| formula | space group | theory | remark | result |
|---|---|---|---|---|
| calcite-type zinc(II) carbonate | - | r2SCAN | - | volume of the unit cell (hexagonal axes) 280.2 Å³; number of formula units Z 6; volume per atom 9.339 Å³ |
| rhombohedral ordered In0.5Al0.5N | R-3m, rhombohedral | vdW-DF-cx | - | volume of the unit cell (hexagonal axes) 125.9 Å³; number of atoms in the cell 12; volume per atom 10.50 Å³ |
| rhombohedral ordered BiSbS1.5Se1.5 | R3m, rhombohedral | PET-OMat-S+D3(BJ) (machine-learned potential) | - | volume of the unit cell (hexagonal axes, 30 atoms) 782.9 Å³ |
| TiGeO4 | C2221 | rigid-ion Morse (force field) | doubtful | volume of the unit cell 528.3 Å³; number of atoms in the cell 24 |
| monoclinic In3AlP2As2 | Cm, monoclinic | CHGNet 0.3.0 (machine-learned potential) | - | volume of the unit cell 418.2 Å³; number of formula units Z 2; volume per atom 26.13 Å³ |
| tetragonal TaWRu2Co4 | P4mm, tetragonal | PBEsol | - | volume of the unit cell (Z = 1) 98.66 Å³ |
| tetragonal NaLaV2O6 | P4mm, tetragonal | r2SCAN+U | - | volume of the unit cell 111.8 Å³; number of formula units Z 1 |
| Ca4Bi4O8IBr2Cl | P1 | PBEsol | - | volume of the unit cell 392.6 Å³; number of formula units Z 1 |
| cubic Tl2HgI4 | Fd-3m, cubic | r2SCAN+rVV10 | - | volume of the unit cell (56 atoms) 2479 Å³ |
| monoclinic triiron tetraselenide | C2/m, monoclinic | PBEsol | - | volume of the unit cell (Z = 2) 213.3 Å³; volume per atom 15.24 Å³ |
| monoclinic Sr2AuSbO6 | C2/m, monoclinic | HSE06 | - | volume of the unit cell 285.7 Å³; number of atoms in the cell 20 |
| ErNi4Cd | F-43m | r2SCAN | - | volume of the unit cell 332.4 Å³; number of atoms in the cell 24 |
| orthorhombic AuCu4In | Cmmm, orthorhombic | PET-OMat-S (machine-learned potential) | - | volume of the unit cell (Z = 2) 172.7 Å³; volume per atom 14.39 Å³ |
| cubic RhPd6Pt | Fm-3m, cubic | PBE | - | volume of the unit cell 485.8 Å³; number of formula units Z 4; volume per atom 15.18 Å³ |
| orthorhombic gallium orthotantalate | Pnc2, orthorhombic | r2SCAN | - | volume of the unit cell (Z = 2) 127.6 Å³ |
| rhombohedral sodium metaniobate | R3c, rhombohedral | PBEsol | - | volume of the unit cell (hexagonal axes) 358.5 Å³; number of atoms in the cell 30 |
| triclinic KNiRuO4 | P-1, triclinic | PBE+U | - | volume of the unit cell (14 atoms) 203.6 Å³ |
| GaSc2AlO6 | R3 | PBE | - | volume of the unit cell (hexagonal axes) 316.7 Å³; number of formula units Z 3 |
| KH2MnPO5 | Pmn21 | PBEsol | not the ground state | volume of the unit cell (Z = 2) 226.8 Å³; volume per atom 11.34 Å³ |
| tetragonal Ta5Ge3 | I4/mcm, tetragonal | MACE-MPA-0 (a learned potential that was trained on PBE), at its own relaxed structure and not DFT's | - | volume of the unit cell (32 atoms) 529.6 Å³ |
| orthorhombic Ca2Zn3Ge | Fmmm, orthorhombic | r2SCAN | - | volume of the unit cell 1005 Å³; number of atoms in the cell 48 |
| tetragonal GaAlP2 | P-4m2, tetragonal | PBEsol | - | volume of the unit cell 81.16 Å³; number of formula units Z 1; volume per atom 20.29 Å³ |
| orthorhombic GeMo2N4 | Fdd2, orthorhombic | r2SCAN | - | volume of the unit cell (Z = 24) 1811 Å³ |
| orthorhombic Pd2Au | Cmcm, orthorhombic | PBEsol | - | volume of the unit cell (Z = 4) 183.9 Å³ |